Simulation summary

1. Sc2TiInN [P4/mmm]: r²SCAN mean atoms-in-molecules (AIM) basin volume for Sc 11.4 Å³, mean atoms-in-molecules (AIM) basin volume for Ti 13.3 Å³, mean atoms-in-molecules (AIM) basin volume for In 33.7 Å³, mean atoms-in-molecules (AIM) basin volume for N 13.9 Å³
2. HfTi4Fe5 [P4/mmm]: r²SCAN density of states at the Fermi level 0.18 per eV per atom
3. C14H12Fe2N2O6 [P21/c]: r2SCAN+rVV10 density of states effective mass for electrons 9.3 m_0, effective density of states at the conduction band edge at 300 K 7.1e+20 cm⁻³, energy difference between the first and second conduction bands 0.00 eV, mh 24 m_0, hole density-of-states effective mass 12 m_0, effective density of states in the valence band at 300 K 1e+21 cm⁻³
4. CsMnSbSe3 [Cmc21]: r2SCAN+rVV10 total magnetic moment per atom 0.00 μB/atom
5. Mo2N [I41/amd], (110) surface, ending in Mo2N over Mo2N: r²SCAN shift of the outer N atoms toward the vacuum, relative to the slab midplane 0.22 Å, shift of the outer Mo atoms toward the vacuum, relative to the slab midplane -0.18 Å
6. Ta10Nb [C2/m]: r²SCAN bare intraband plasma frequency ħω_p 7.79 eV, lowest of the three principal unscreened plasma energies 7.43 eV, LSPR quality factor −ε′/ε″ (λ = 633 nm) 0.66, solar absorptivity of the opaque material 32 %, visible transmittance T_vis at a film thickness of 10 nm 45 %, average interband dielectric loss factor ε″ over the 800–2500 nm band 7.9
7. ScFeCo4Al2 [I41/amd]: GGA-PBEsol heat of formation -0.41 eV atom⁻¹
8. Sr3Ag2Sn2P4 [P-3m1], constrained to the Sr3Ag2Zn2P4 lattice: AM05 average DOS within approximately ±0.4 eV of the Fermi level 0.193 states/eV per atom